Calculated properties

According to PBEsol, harmonic, at constant volume, CaOs4Sb12 skutterudite (element: Ca) has a constant-volume heat capacity at 298 K (PBEsol, harmonic approximation) of 410 J/(mol K). At the PBEsol, quasi-harmonic to first order, at constant pressure level, K1 Se6 Th2 [Immm] shows a C_p at 300 K (PBEsol) of 222.3 J/(mol K). According to PBE, w-BN [P63mc] has a lowest zone-center optical phonon frequency (negative if imaginary) of 472.2 cm^-1, a direction-averaged CLTE at 300 K of 1.823 10⁻⁶/K, an α_⊥c(300 K) of 1.799 10⁻⁶/K, a CTE ∥ c at 300 K of 1.871 10⁻⁶/K, a Gruneisen gamma at 300 K of 0.875 and a C_p at 300 K of 16.704 J/(mol K). Experimentally, BN (P63mc) has a linear thermal expansion coefficient of 2.7 10⁻⁶/K (wurtzite, 296 K), a linear thermal expansion coefficient of 2.3 10⁻⁶/K (wurtzite, in the basal plane, 300 K), a linear thermal expansion coefficient of 2.7 10⁻⁶/K (wurtzite, along c, 300 K) and a heat capacity of 16.63 J/(mol K) (wurtzite, 298 K). According to r²SCAN, harmonic, N4 O1 Ti5 [R-3m] has a high-to-low edge ratio of the lowest-lying vibrational band gap at the r2SCAN level (1 if no gap opens) of 1.08, an E_ZPE (r2SCAN) of 68.8 meV/atom and a r²SCAN-calculated S_vib at 298 K of 169 J/(mol K). According to PBEsol, KYS2 [R-3m] has a lowest zone-center optical phonon frequency (negative if imaginary) of 106.5 cm^-1, a direction-averaged CLTE at 300 K of 14.98 10⁻⁶/K, an α_⊥c(300 K) of 11.84 10⁻⁶/K, a CTE ∥ c at 300 K of 21.28 10⁻⁶/K, a Gruneisen gamma at 300 K of 1.359 and a C_p at 300 K of 95.08 J/(mol K). At the PET-OMAD-S (machine-learned potential) level, YPtSb [F-43m] shows a direction-averaged CLTE at 300 K of 9.222 10⁻⁶/K, a Gruneisen gamma at 300 K of 1.704, a C_p at 300 K of 73.17 J/(mol K) and an absolute entropy at 298.15 K of 116.40 J/(mol K). According to PET-MAD, harmonic, at constant volume, on a structure that the potential relaxed and DFT didn't, Cu2 Mo3 Nb7 Ti6 [P4mm] has a harmonic vibrational heat capacity at T = 298 K using a machine-learning force field (MLFF) of 427 J/(mol K). According to PBEsol, quasi-harmonic to first order, at constant pressure, with the electrons' part, if any, B4 Be1 Mn4 [Immm] has a C_p at 300 K (PBEsol) of 157.5 J/(mol K). At the PBEsol level, Cs2LiBiCl6 [Fm-3m] shows a lowest zone-center optical phonon frequency (negative if imaginary) of 25.32 cm^-1, a direction-averaged CLTE at 300 K of 43.11 10⁻⁶/K, a Gruneisen gamma at 300 K of 2.095, a C_p at 300 K of 260.8 J/(mol K) and an absolute entropy at 298.15 K of 464.1 J/(mol K). At the PBEsol level, wurtzite ZnSe [P63mc] shows a lowest zone-center optical phonon frequency (negative if imaginary) of 53.33 cm^-1, a direction-averaged CLTE at 300 K of 7.193 10⁻⁶/K, an α_⊥c(300 K) of 7.383 10⁻⁶/K, a CTE ∥ c at 300 K of 6.812 10⁻⁶/K, a Gruneisen gamma at 300 K of 0.799 and a C_p at 300 K of 47.54 J/(mol K). As measured, ZnSe (F-43m) has a linear thermal expansion coefficient of 7 10⁻⁶/K (298 K, approximate value), a linear thermal expansion coefficient of 7.2 10⁻⁶/K (CVD), a Grüneisen parameter of 0.75 (high-temperature value, thermal expansion) and a heat capacity of 49 J/(mol K) (300 K). At the PBEsol level, Sc2GaN3 [I4/mmm] shows a lowest zone-center optical phonon frequency (negative if imaginary) of 55.43 cm^-1, a direction-averaged CLTE at 300 K of 12.74 10⁻⁶/K, an α_⊥c(300 K) of 16.01 10⁻⁶/K, a CTE ∥ c at 300 K of 6.210 10⁻⁶/K, a Gruneisen gamma at 300 K of 2.654 and a C_p at 300 K of 120.66 J/(mol K). At the PET-MAD, harmonic, at constant volume, on a structure that the potential relaxed and DFT didn't level, Al2 Pt2 Rh1 [I4/mmm] shows a harmonic vibrational heat capacity at T = 298 K using a machine-learning force field (MLFF) of 114.0 J/(mol K). According to PBEsol, harmonic, Y2ScC4S [Imm2] has an edge ratio ν_high/ν_low of the lowest-frequency vibrational band gap calculated with PBEsol (1 if no gap opens) of 1.26, a ZPE (PBEsol) of 70.7 meV/atom, a vibrational contribution to the entropy at T = 298 K from DFT-PBEsol of 171.2 J/(mol K) and a constant-volume heat capacity at 298 K (PBEsol, harmonic approximation) of 155.2 J/(mol K). According to PET-OMAD-S (machine-learned potential), defect chalcopyrite cadmium aluminum selenide (CdAl2Se4) [I-4] has a direction-averaged CLTE at 300 K of 8.148 10⁻⁶/K, a Gruneisen gamma at 300 K of 0.578, a C_p at 300 K of 161.35 J/(mol K) and an absolute entropy at 298.15 K of 245.14 J/(mol K). At the PET-OMAD-S (machine-learned potential) level, Ag1 Mg1 Sn1 [F-43m] shows a lowest zone-center optical phonon frequency (negative if imaginary) of 138.3 cm^-1, a direction-averaged CLTE at 300 K of 14.39 10⁻⁶/K, a Gruneisen gamma at 300 K of 1.449, a C_p at 300 K of 73.41 J/(mol K) and an absolute entropy at 298.15 K of 119.49 J/(mol K). According to PBEsol, harmonic, at constant volume, Fe1 I1 Li2 O6 [R-3] has a constant-volume heat capacity at 298 K (PBEsol, harmonic approximation) of 192 J/(mol K). According to a learned potential, harmonic, at constant volume, on a structure that the potential relaxed and DFT didn't, P2 Pd2 Zr1 [P-3m1] has a harmonic vibrational heat capacity at T = 298 K using a machine-learning force field (MLFF) of 113.5 J/(mol K). At the a learned potential, harmonic, on a structure that the potential relaxed and DFT didn't level, Al2 K1 Na1 O8 Si2 [P1] shows an ω_upper/ω_lower of the lowest phonon gap (MLIP, 1 if none) of 1.02, an E_ZP (ML potential) of 87.5 meV/atom and a vibrational entropy at 298 K by a learned potential of 246 J/(mol K). According to PET-OMAD-S (machine-learned potential), Sr2NI (strontium nitride iodide) [R-3m] has an absolute entropy at 298.15 K of 151.24 J/(mol K). At the self-consistent phonons (a learned potential corrected by r²SCAN, on DFT's structure as the potential relaxed it when warm) level, F1 P1 Sr1 Zn1 [P4/nmm] (temperature: 300) shows a SCPH lattice vibrational free energy at 300 K (r2SCAN-corrected machine-learned force field) of -11.2 meV/atom, a vibrational entropy at 300 K from SCPH with an r2SCAN-corrected machine-learning potential of 122.0 J/(mol K) and a dynamical stabilization temperature (SCPH, r2SCAN-corrected potential) of 0.0 K. According to PBEsol, As1 Ba1 Mg2 Sb1 [C2/m] has a direction-averaged CLTE at 300 K of 13.12 10⁻⁶/K, a Gruneisen gamma at 300 K of 1.260, a C_p at 300 K of 120.25 J/(mol K) and an absolute entropy at 298.15 K of 184.70 J/(mol K). At the a learned potential, harmonic, at constant volume, on a structure that the potential relaxed and DFT didn't level, Na3PO4 [Pnma] shows a harmonic vibrational heat capacity at T = 298 K using a machine-learning force field (MLFF) of 147.2 J/(mol K). In experiments on Na3PO4 (tetragonal, P-421c), the heat capacity is 153.47 J/(mol K) (298 K). According to PBEsol, delafossite ScCuO2 [R-3m] has a lowest zone-center optical phonon frequency (negative if imaginary) of 134.7 cm^-1, a direction-averaged CLTE at 300 K of 3.051 10⁻⁶/K, an α_⊥c(300 K) of 5.873 10⁻⁶/K, a CTE ∥ c at 300 K of -2.594 10⁻⁶/K, a Gruneisen gamma at 300 K of 0.496 and a C_p at 300 K of 78.76 J/(mol K). According to PBEsol, ordered SrSe0.75S0.25 [Pm-3m] has an orientationally averaged electronic relative permittivity ε_r,∞ of 5.277, a direction-averaged CLTE at 300 K of 14.47 10⁻⁶/K, a Gruneisen gamma at 300 K of 1.486, a C_p at 300 K of 49.18 J/(mol K), an absolute entropy at 298.15 K of 78.20 J/(mol K) and a mean long-wavelength refractive index of 2.297.